Calculations on MgMnCoPt (space group F-43m) (constrained to the MgMnRhPt lattice) with r²SCAN+rVV10 yield a calculated band gap of 0.00 eV.
With GW (G0W0@r²SCAN), we obtain for Ba4Hf3O10 (space group I4/mmm) a calculated band gap of 5.74 eV.